Simulation summary

r2SCAN, on the structure from r2SCANh run on spinel Na2WO4 finished: ε∞ (r2SCAN) = 2.73